DFT results

## NaMg2PCl2 (space group P-3m1)
r2SCAN+rVV10 results
unit cell volume (6 atoms): 138.7 Å³

## La3NbO7 (space group Pnma)
MACE-MPA-0+D3(BJ) (machine-learned potential) results
unit cell volume (44 atoms): 663.2 Å³
volume per atom: 15.07 Å³

## AlAsO3 (space group R-3)
HSE06 results
unit cell volume (hexagonal axes): 435.0 Å³
number of formula units Z: 6

## Zr2IrNi (space group Amm2)
r2SCAN results
unit cell volume (Z = 2): 140.9 Å³

## ScIrCoIn (space group F-43m)
HSE06 results
unit cell volume: 250.5 Å³
number of formula units Z: 4

## K5NaSe3 (space group P-62m)
r2SCAN results
unit cell volume (9 atoms): 327.5 Å³
volume per atom: 36.39 Å³

## Co6LiZnGa4 (space group I4/mmm)
HSE06 results
unit cell volume (24 atoms): 272.0 Å³

## MoMnRu6 (space group P-6m2)
r2SCAN+rVV10 results
unit cell volume (8 atoms): 109.0 Å³

## HfZr5Rh4Cu2 (space group I4mm)
PBEsol results
unit cell volume: 408.6 Å³
number of atoms in the cell: 24

## PbO (space group P4/nmm)
r2SCAN results
unit cell volume: 84.80 Å³
number of formula units Z: 2

## Cd3GeSe2F6 (space group C2/m)
r2SCAN results
unit cell volume: 411.8 Å³
number of atoms in the cell: 24

## Cu2SnSe2S (space group Cc)
r2SCAN results
unit cell volume: 531.6 Å³
number of formula units Z: 4

## RbNa2BaH5 (space group Amm2)
r2SCAN results
unit cell volume: 323.8 Å³
number of formula units Z: 2

## 1T-PdSe2
LDA results
unit cell volume: 55.96 Å³
number of formula units Z: 1

## CuSe (space group F-43m)
r2SCAN results
unit cell volume: 161.2 Å³
number of atoms in the cell: 8

## ordered Ga0.5Al0.5P (space group R3m)
GFN1-xTB (tight binding) results
unit cell volume (hexagonal axes): 262.9 Å³
number of atoms in the cell: 12

## Fe5Ni (space group Cmmm)
PBEsol results
unit cell volume: 130.0 Å³
number of formula units Z: 2

## Ti3TaC2N2 (space group R-3m)
r2SCAN results
unit cell volume (hexagonal axes, Z = 3): 241.9 Å³

## BaSrFe2O6 (space group P4/mmm)
r2SCAN results
unit cell volume: 117.2 Å³
number of formula units Z: 1
volume per atom: 11.72 Å³

## KBa2O (space group Cmme)
PBE results
unit cell volume: 878.6 Å³
number of atoms in the cell: 16
volume per atom: 54.91 Å³

## Hf2Mo3Ge4 (space group P2_1/c)
r2SCAN+D3(BJ) results
unit cell volume: 291.1 Å³
number of atoms in the cell: 18

## ZrAu5Sb (space group P4/mmm)
r2SCAN+SOC results
unit cell volume (7 atoms): 142.1 Å³

## perovskite CuSeO3 (space group Pnma)
r2SCAN+rVV10 results
unit cell volume (Z = 4): 228.8 Å³
volume per atom: 11.44 Å³

## CaAuAs (space group P6_3mc)
PBEsol results
unit cell volume (Z = 2): 130.2 Å³